According to r2SCAN, monoclinic GaNbO4 in C2/m has a density of 5.04 g/cm³, an energy above competing phases of -11 meV/atom and a cohesive energy of 6.00 eV/atom.
At the r²SCAN+U+rVV10 shifted to the HSE06 gap level, KCdVCl6 in Cc shows an onset of direct absorption at 1 per μm of 3.17 eV, a calculated onset above band gap of 0.12 eV, an onset of direct absorption at 10 per μm of 5.46 eV, a direct absorption at 589 nm of 0.00 per μm and an efficiency of an ideal solar cell 0.5 μm thick by direct absorption of 0.9 %.
At the WC level, TiNi4Au in F-43m (at 10 GPa) shows a density of states within about 0.2 eV of the Fermi level of 0.622 states/eV per atom.
At the r2SCAN level, tetragonal Hf2PdSi2 in P4/mbm shows an electrons per atom (filled shells, Hf 5d) of 3.2, a band centre from the Fermi level (filled shells, Hf 5d) of -2.96 eV, an electrons per atom (filled shells, Pd 4d) of 9.2, a band centre from the Fermi level (filled shells, Pd 4d) of -4.25 eV, an electrons per atom (filled shells, Si 3p) of 2.9 and a band centre from the Fermi level (filled shells, Si 3p) of -4.24 eV.
According to r²SCAN+rVV10 and r²SCAN, orthorhombic IO2F in P212121 has a strongest infrared line of 690 cm-1, a strongest infrared line's intensity of 655 km/mol, a total infrared intensity of 3127 km/mol and a highest polar longitudinal frequency of 856 cm-1.
According to r²SCAN+rVV10, amorphous tin germanium oxide (Ge/(Sn+Ge) = 0.3) (remark: a learned potential made the glass) has a mean Born charge (Ge) of 3.58 e, a mean Born charge (O) of -1.96 e and a mean Born charge (Sn) of 4.10 e.
According to r2SCAN, rhombohedral ordered In0.5Al0.5N in R-3m (P = 6 GPa) has a lattice constant a of 3.050 Å, a lattice constant c of 15.16 Å, a density of 6.927 g/cm³, a mean distance to the nearest neighbour of 2.122 Å, a shortest distance from Al to its first shell of neighbours of 2.073 Å and a longest distance from Al to its first shell of neighbours of 2.073 Å.
At the r2SCAN level, hexagonal Pt5Al in P-62m (constrained to the Pt5In lattice) shows a lowest optical phonon at the zone centre (negative if imaginary) of 47.00 cm⁻¹.
According to r²SCAN+rVV10, the ZnSe(110) (F-43m)/CaSnO3(10-14) (R-3) interface has a work of separation of 1.10 J/m², a shortest distance across of 1.95 Å and an interface dipole of 0.442 eV.
At the r2SCAN level, trigonal Y2Zn6In in P-3m1 shows a states at the Fermi level per eV per atom of its element (Y 4d) of 1.50, a states at the Fermi level per eV per atom of its element (Zn 3d) of 0.011, a states at the Fermi level per eV per atom of its element (In 5s) of 0.035 and a states at the Fermi level per eV per atom of its element (In 5p) of 0.30.
According to r2SCAN, orthorhombic TbRhZn in Pnma has a volume of 19 Å³ per atom.
At the r2SCAN level, cubic LaMgCuIn in F-43m shows a reflectance (450 nm) of 53 %, a reflectance (550 nm) of 56 %, a reflectance (633 nm) of 60 % and a reflectance (650 nm) of 61 %.